Computed values

r2SCAN+rVV10 gives glassy C56H28Si11O5 (ρ = 1.690 g/cm³) (remark: a learned potential made the glass; this method failed its lab check; its conductivities tend to be low) an Allen–Feldman thermal conductivity κ_AF at T = 100 K of 0.276 W/mK, an Allen–Feldman thermal conductivity κ_AF at T = 150 K of 0.397 W/mK, an Allen–Feldman thermal conductivity κ_AF at T = 200 K of 0.490 W/mK, an Allen–Feldman thermal conductivity κ_AF at T = 250 K of 0.563 W/mK, an Allen–Feldman thermal conductivity κ_AF at T = 400 K of 0.699 W/mK and an Allen–Feldman thermal conductivity κ_AF at T = 500 K of 0.751 W/mK.
r2SCAN+rVV10 predicts that glassy 51.5Al2O3–48.5BaO (mol%) (remark: a learned potential made the glass; this method failed its lab check; its conductivities tend to be low) has an Allen–Feldman thermal conductivity κ_AF at T = 600 K of 0.839 W/mK.
r2SCAN+rVV10 gives glassy Ge35Sb15S50 (remark: a learned potential made the glass; this method failed its lab check; its conductivities tend to be low) an Allen–Feldman thermal conductivity κ_AF at T = 600 K of 0.205 W/mK.
r2SCAN+rVV10 predicts that glassy Hf0.88Al0.12O0.95N0.66 (remark: a learned potential made the glass; this method failed its lab check; its conductivities tend to be low) has an Allen–Feldman thermal conductivity κ_AF at T = 100 K of 0.396 W/mK, an Allen–Feldman thermal conductivity κ_AF at T = 150 K of 0.540 W/mK, an Allen–Feldman thermal conductivity κ_AF at T = 200 K of 0.654 W/mK, an Allen–Feldman thermal conductivity κ_AF at T = 250 K of 0.740 W/mK, an Allen–Feldman thermal conductivity κ_AF at T = 400 K of 0.883 W/mK and an Allen–Feldman thermal conductivity κ_AF at T = 500 K of 0.929 W/mK.